r²SCAN run on Ag2ZnF5 in Cc, no. 9 finished: magnetization M = 0.1 μB per atom
r²SCAN run on K2MgSi4O10 in P-1, no. 2 finished: Vzz(Mg) = -1.73 ×10²¹ V/m², asymmetry parameter η of the Mg EFG tensor = 0.22, abs(CQ) for Mg = 8.35 MHz, highest zero-field quadrupole resonance frequency of the Mg nuclei = 2.48 MHz